| Crystal | Symmetry | Functional | Result |
|---|---|---|---|
| hexagonal BaSb | P-6m2 | r²SCAN | entropy at 298.15 K 98.86 J/(mol K) |
| rhombohedral Mg2SiGeO6 | R3 | PBEsol | entropy at 298.15 K 125.8 J/(mol K); long-wavelength refractive index (mean over directions) 1.843; birefringence (extraordinary less ordinary index) -0.077 |